TlSe-type In$_{0.5}$Ga$_{0.5}$Se, holes
functional: HSE06 with spin–orbit coupling
thermopower at 600 K for a doping level of 1e+18 cm⁻³: 29 μV K⁻¹
thermopower at 600 K for a doping level of 1e+19 cm⁻³: 115 μV K⁻¹
thermopower at 600 K for a doping level of 1e+20 cm⁻³: 160 μV K⁻¹
thermopower at 600 K for a doping level of 1e+21 cm⁻³: 38 μV K⁻¹

F$_{7}$K$_{3}$Si (P4/mbm, tetragonal)
functional: r2SCAN meta-GGA
E(VB) − E(VB−1): 0.00 eV

SnGeSi10 (P3m1)
functional: SevenNet-0 (machine-learned potential)
lowest ω$_{opt}$(Γ) (< 0 if imaginary): 47.04 cm^-1

As$_{3}$SbSn$_{2}$Zn$_{2}$ (C2, monoclinic)
functional: r2SCAN+rVV10
46 component of the elastic stiffness tensor in Voigt notation: 0.0 GPa

beta-N$_{4}$Si$_{3}$, C-O pair ($\mathrm{C_{N}}$–$\mathrm{O_{i}}$)
functional: r2SCAN meta-GGA
binding energy E$_{b}$ (positive if bound) for $\mathrm{C_{N}}^{1+}$ + $\mathrm{O_{i}}^{1+}$ → ($\mathrm{C_{N}}$-$\mathrm{O_{i}}$)$^{2+}$: 2.59 eV
binding energy E$_{b}$ (positive if bound) for $\mathrm{C_{N}}^{1+}$ + $\mathrm{O_{i}}^{0}$ → ($\mathrm{C_{N}}$-$\mathrm{O_{i}}$)$^{1+}$: 2.10 eV
binding energy E$_{b}$ (positive if bound) for $\mathrm{C_{N}}^{0}$ + $\mathrm{O_{i}}^{0}$ → ($\mathrm{C_{N}}$-$\mathrm{O_{i}}$)$^{0}$: 1.83 eV
binding energy E$_{b}$ (positive if bound) for $\mathrm{C_{N}}^{1-}$ + $\mathrm{O_{i}}^{0}$ → ($\mathrm{C_{N}}$-$\mathrm{O_{i}}$)$^{1-}$: 2.49 eV

Heusler LiNi$_{2}$Sn
functional: r2SCAN meta-GGA
B$_{0}$: 124 GPa

Ag$_{2}$MnSe$_{4}$Sn (Pmn2$_{1}$, orthorhombic)
functional: HSE06 hybrid DFT
calculated bandgap: 1.13 eV

NbRu (R$\bar{3}$m, rhombohedral), without spin polarization
functional: r2SCAN meta-GGA
formation energy: -0.24 eV atom⁻¹

ordered ZrAs$_{0.75}$P$_{0.25}$ (R$\bar{3}$m, rhombohedral)
functional: r2SCAN meta-GGA
plasma frequency: 4.40 eV
square root of the mean-square Fermi velocity: 5.64 ×10⁵ m/s
resistivity–mean free path product (ρλ): 15.7 ×10⁻¹⁶ Ω m²
lowest free-carrier plasma energy: 3.01 eV
maximum plasma frequency: 4.96 eV
ρ × λ (best axis): 12.7 ×10⁻¹⁶ Ω m²

CuTiZr$_{2}$(110) (P4/mmm, tetragonal), 6.5 Å thick film
functional: r2SCAN+D3(BJ)-ATM
surface energy per unit area: 1.97 J/m2

As$_{2}$CaMg$_{2}$ (P$\bar{3}$m1, trigonal), T/K = 600
functional: r2SCAN meta-GGA
a-axis phonon thermal conductivity κ$_{ph}$: 3.4 W/m·K
b-axis lattice thermal conductivity: 3.4 W/m·K
lattice thermal conductivity along the c axis: 2.9 W/m·K

As$_{2}$Ba$_{2}$Mn$_{2}$O (C2/m, monoclinic), T/K = 300
functional: r2SCAN meta-GGA
lattice thermal conductivity along the a axis within a single 100 nm grain: 2.8 W/m·K
lattice thermal conductivity κ$_{L}$ of an individual 100 nm crystallite along the b axis: 2.7 W/m·K
phonon thermal conductivity in the c direction inside one 100 nm grain: 2.0 W/m·K

Al$_{2}$CoNi (P4/mmm, tetragonal)
functional: r2SCAN meta-GGA
Curie point temperature: 231 K
mean-field transition temperature T$_{MF}$: 310 K
Curie–Weiss temperature: 310 K
magnon band width: 424 meV
expt.: Co0.50Ni0.50Al (alloy, Pm-3m): Curie-Weiss temperature -266 K (Curie-Weiss fit with temperature-independent term, magnetic susceptibility)

AgCrTi$_{2}$(110) (P4/mmm, tetragonal), 6.4 Å thick film
functional: r2SCAN meta-GGA
surface energy per unit area: 2.07 J/m2

AgSb$_{3}$ (R$\bar{3}$m, rhombohedral)
functional: r2SCAN meta-GGA
unit-cell parameter a: 4.208 angstrom
lattice constant c: 20.59 angstrom
ρ: 7.465 g/cm³
avg. NN distance r$_{NN}$: 2.933 angstrom

Bi$_{5}$Co$_{5}$Nb$_{4}$ (I$\bar{4}$, tetragonal)
functional: r2SCAN meta-GGA
single-axis rms displacement u$_{rms}$ (Nb, 0 K): 0.034 angstrom
single-axis rms displacement u$_{rms}$ (Co, 0 K): 0.038 angstrom
single-axis rms displacement u$_{rms}$ (Bi, 0 K): 0.029 angstrom